{"compound": "Y6Se5S", "space_group": "C2/m", "method": "r2SCAN", "product of resistivity and electron mean free path along the least favourable axis [×10⁻¹⁶ Ω m²]": 46.0}
{"compound": "Y8Pt3AsTe4", "space_group": "R-3m", "method": "r2SCAN+rVV10", "product of resistivity and electron mean free path along the least favourable axis [×10⁻¹⁶ Ω m²]": 35.2}